Calculated properties

Crystal; Space group; Case; Functional; Result; experiment
In₂WN₄; Cmcm; -; PET-MAD, harmonic, on a structure that the potential relaxed and DFT didn't; "ratio of the lowest phonon gap's upper edge to its lower (1 if there is no gap) by a learned potential 1.03; zero-point energy by a learned potential 68.0 meV per atom; vibrational entropy at 298 K by a learned potential 151.9 J/(mol K)"; -
SrCo₂GeO₆; P6₃/m; -; PET-MAD, harmonic, on a structure that the potential relaxed and DFT didn't; "ratio of the lowest phonon gap's upper edge to its lower (1 if there is no gap) by a learned potential 1.07; zero-point energy by a learned potential 75.2 meV per atom; vibrational entropy at 298 K by a learned potential 157 J/(mol K)"; -
NaBeAsO₄; I4̄; -; a learned potential, harmonic, on a structure that the potential relaxed and DFT didn't; "ratio of the lowest phonon gap's upper edge to its lower (1 if there is no gap) by a learned potential 1.3; zero-point energy by a learned potential 86.0 meV per atom; vibrational entropy at 298 K by a learned potential 116.9 J/(mol K)"; -
Ca₂ZrO₃; Pm; -; PET-MAD, harmonic, on a structure that the potential relaxed and DFT didn't; "ratio of the lowest phonon gap's upper edge to its lower (1 if there is no gap) by a learned potential 1; zero-point energy by a learned potential 54.1 meV per atom; vibrational entropy at 298 K by a learned potential 128.4 J/(mol K)"; -
Ca₂HgZnS₄; I4̄2m; -; a learned potential, harmonic, on a structure that the potential relaxed and DFT didn't; "ratio of the lowest phonon gap's upper edge to its lower (1 if there is no gap) by a learned potential 1.07; zero-point energy by a learned potential 35.1 meV per atom; vibrational entropy at 298 K by a learned potential 273.6 J/(mol K)"; -
Mn₈CoNiPt₆; Ama2; -; a learned potential, harmonic, on a structure that the potential relaxed and DFT didn't; "ratio of the lowest phonon gap's upper edge to its lower (1 if there is no gap) by a learned potential 1; zero-point energy by a learned potential 30.8 meV per atom; vibrational entropy at 298 K by a learned potential 539 J/(mol K)"; -
RbKAl₂Ta₂O₆F₆; Imm2; element: K; a learned potential, harmonic, on a structure that the potential relaxed and DFT didn't; "ratio of the lowest phonon gap's upper edge to its lower (1 if there is no gap) by a learned potential 1.09; zero-point energy by a learned potential 65.1 meV per atom; vibrational entropy at 298 K by a learned potential 414 J/(mol K); mean frequency of K's vibrations by a learned potential 63 cm⁻¹; root-mean-square displacement of K along one axis at 298 K by a learned potential 0.317 Å"; -
Si2(CN2)N2; Cc; -; a learned potential, harmonic, on a structure that the potential relaxed and DFT didn't; "ratio of the lowest phonon gap's upper edge to its lower (1 if there is no gap) by a learned potential 1.05; zero-point energy by a learned potential 123.3 meV per atom; vibrational entropy at 298 K by a learned potential 83.3 J/(mol K)"; -
Cu₂RuO₅; P2/m; -; PET-OMat, harmonic, on a structure that the potential relaxed and DFT didn't; "ratio of the lowest phonon gap's upper edge to its lower (1 if there is no gap) by a learned potential 1; zero-point energy by a learned potential 62.5 meV per atom; vibrational entropy at 298 K by a learned potential 158.4 J/(mol K)"; -
CuGa2Si2; P-3m1; -; PET-MAD, harmonic, on a structure that the potential relaxed and DFT didn't; "ratio of the lowest phonon gap's upper edge to its lower (1 if there is no gap) by a learned potential 1; zero-point energy by a learned potential 40.6 meV per atom; vibrational entropy at 298 K by a learned potential 147.0 J/(mol K)"; -
LaAg₆Cd₅; I4₁/a; element: La; a learned potential, harmonic, on a structure that the potential relaxed and DFT didn't; "ratio of the lowest phonon gap's upper edge to its lower (1 if there is no gap) by a learned potential 1; zero-point energy by a learned potential 18.7 meV per atom; vibrational entropy at 298 K by a learned potential 550 J/(mol K); mean frequency of La's vibrations by a learned potential 72 cm⁻¹; root-mean-square displacement of La along one axis at 298 K by a learned potential 0.118 Å"; -
ScAlZrSe₅; Pm; -; a learned potential, harmonic, on a structure that the potential relaxed and DFT didn't; "ratio of the lowest phonon gap's upper edge to its lower (1 if there is no gap) by a learned potential 1.07; zero-point energy by a learned potential 32.7 meV per atom; vibrational entropy at 298 K by a learned potential 271.2 J/(mol K)"; -
KNa₄LiAl₂F₁₂; R3; -; a learned potential, harmonic, on a structure that the potential relaxed and DFT didn't; "ratio of the lowest phonon gap's upper edge to its lower (1 if there is no gap) by a learned potential 1.17; zero-point energy by a learned potential 54.3 meV per atom; vibrational entropy at 298 K by a learned potential 470 J/(mol K)"; -
Ti₈Si; P3̄m1; -; PET-OMat, harmonic, on a structure that the potential relaxed and DFT didn't; "ratio of the lowest phonon gap's upper edge to its lower (1 if there is no gap) by a learned potential 1; zero-point energy by a learned potential 36.5 meV per atom; vibrational entropy at 298 K by a learned potential 259.2 J/(mol K)"; -
TaCN₃; P6₃/m; -; PET-MAD, harmonic, on a structure that the potential relaxed and DFT didn't; "ratio of the lowest phonon gap's upper edge to its lower (1 if there is no gap) by a learned potential 1.05; zero-point energy by a learned potential 111.5 meV per atom; vibrational entropy at 298 K by a learned potential 69.5 J/(mol K)"; -
CaIr₂O₅; Pnnm; -; PET-OMat, harmonic, on a structure that the potential relaxed and DFT didn't; "ratio of the lowest phonon gap's upper edge to its lower (1 if there is no gap) by a learned potential 1.02; zero-point energy by a learned potential 69.7 meV per atom; vibrational entropy at 298 K by a learned potential 144.8 J/(mol K)"; -
LiCa₂NiN₂; Pmmm; -; a learned potential, harmonic, on a structure that the potential relaxed and DFT didn't; "ratio of the lowest phonon gap's upper edge to its lower (1 if there is no gap) by a learned potential 1.03; zero-point energy by a learned potential 61.3 meV per atom; vibrational entropy at 298 K by a learned potential 123.0 J/(mol K)"; -
TlPd₂TiO₅; Pmmm; -; PET-MAD, harmonic, on a structure that the potential relaxed and DFT didn't; "ratio of the lowest phonon gap's upper edge to its lower (1 if there is no gap) by a learned potential 1.05; zero-point energy by a learned potential 59.6 meV per atom; vibrational entropy at 298 K by a learned potential 209.7 J/(mol K)"; -
Ni3InGe2; P6/mmm; element: In; a learned potential, harmonic, on a structure that the potential relaxed and DFT didn't; "ratio of the lowest phonon gap's upper edge to its lower (1 if there is no gap) by a learned potential 1; zero-point energy by a learned potential 32.4 meV per atom; vibrational entropy at 298 K by a learned potential 195.0 J/(mol K); mean frequency of In's vibrations by a learned potential 128 cm⁻¹; root-mean-square displacement of In along one axis at 298 K by a learned potential 0.088 Å"; -
α-quartz SiO2; P3221; -; a learned potential, harmonic, on a structure that the potential relaxed and DFT didn't; "ratio of the lowest phonon gap's upper edge to its lower (1 if there is no gap) by a learned potential 1.02; zero-point energy by a learned potential 107.0 meV per atom; vibrational entropy at 298 K by a learned potential 40.5 J/(mol K)"; standard entropy = 41.84 J/(mol K) (alpha quartz)
Lu₃AlO₆; R3̄; -; a learned potential, harmonic, on a structure that the potential relaxed and DFT didn't; "ratio of the lowest phonon gap's upper edge to its lower (1 if there is no gap) by a learned potential 1.27; zero-point energy by a learned potential 66.7 meV per atom; vibrational entropy at 298 K by a learned potential 189 J/(mol K)"; -
TiSnO₄; I4₁md; element: Ti; a learned potential, harmonic, on a structure that the potential relaxed and DFT didn't; "ratio of the lowest phonon gap's upper edge to its lower (1 if there is no gap) by a learned potential 1.02; zero-point energy by a learned potential 72.7 meV per atom; vibrational entropy at 298 K by a learned potential 102.6 J/(mol K); mean frequency of Ti's vibrations by a learned potential 284 cm⁻¹; root-mean-square displacement of Ti along one axis at 298 K by a learned potential 0.083 Å"; -
YCrNbO6; Pc; -; PET-OMat, harmonic, on a structure that the potential relaxed and DFT didn't; "ratio of the lowest phonon gap's upper edge to its lower (1 if there is no gap) by a learned potential 1; zero-point energy by a learned potential 66.7 meV per atom; vibrational entropy at 298 K by a learned potential 164.7 J/(mol K)"; -
Ti₄N₅; I4/m; -; a learned potential, harmonic, on a structure that the potential relaxed and DFT didn't; "ratio of the lowest phonon gap's upper edge to its lower (1 if there is no gap) by a learned potential 1; zero-point energy by a learned potential 77.0 meV per atom; vibrational entropy at 298 K by a learned potential 130.5 J/(mol K)"; -
HfNbSi₂; P2₁/c; -; PET-MAD, harmonic, on a structure that the potential relaxed and DFT didn't; "ratio of the lowest phonon gap's upper edge to its lower (1 if there is no gap) by a learned potential 1; zero-point energy by a learned potential 43.3 meV per atom; vibrational entropy at 298 K by a learned potential 106.4 J/(mol K)"; -
VWSi₂; Pm; -; PET-OMat, harmonic, on a structure that the potential relaxed and DFT didn't; "ratio of the lowest phonon gap's upper edge to its lower (1 if there is no gap) by a learned potential 1; zero-point energy by a learned potential 47.5 meV per atom; vibrational entropy at 298 K by a learned potential 97.2 J/(mol K)"; -
Ni₂Al₂O₅; Pmma; -; PET-OMat, harmonic, on a structure that the potential relaxed and DFT didn't; "ratio of the lowest phonon gap's upper edge to its lower (1 if there is no gap) by a learned potential 1; zero-point energy by a learned potential 74.8 meV per atom; vibrational entropy at 298 K by a learned potential 137.7 J/(mol K)"; -
K₄GeSe₄; Pnma; -; a learned potential, harmonic, on a structure that the potential relaxed and DFT didn't; "ratio of the lowest phonon gap's upper edge to its lower (1 if there is no gap) by a learned potential 1.14; zero-point energy by a learned potential 23.2 meV per atom; vibrational entropy at 298 K by a learned potential 379.8 J/(mol K)"; -
Nb₅Si₂; P4/mbm; -; PET-MAD, harmonic, on a structure that the potential relaxed and DFT didn't; "ratio of the lowest phonon gap's upper edge to its lower (1 if there is no gap) by a learned potential 1.15; zero-point energy by a learned potential 40.4 meV per atom; vibrational entropy at 298 K by a learned potential 193.2 J/(mol K)"; -
YBiIrSe₅; P2₁/m; -; PET-MAD, harmonic, on a structure that the potential relaxed and DFT didn't; "ratio of the lowest phonon gap's upper edge to its lower (1 if there is no gap) by a learned potential 1; zero-point energy by a learned potential 25.1 meV per atom; vibrational entropy at 298 K by a learned potential 315.2 J/(mol K)"; -
Nb2SeS2; C2221; -; PET-OMat, harmonic, on a structure that the potential relaxed and DFT didn't; "ratio of the lowest phonon gap's upper edge to its lower (1 if there is no gap) by a learned potential 1.03; zero-point energy by a learned potential 43.1 meV per atom; vibrational entropy at 298 K by a learned potential 129.5 J/(mol K)"; -
In₂AsN; P2₁; -; PET-MAD, harmonic, on a structure that the potential relaxed and DFT didn't; "ratio of the lowest phonon gap's upper edge to its lower (1 if there is no gap) by a learned potential 1.78; zero-point energy by a learned potential 43.1 meV per atom; vibrational entropy at 298 K by a learned potential 124.4 J/(mol K)"; -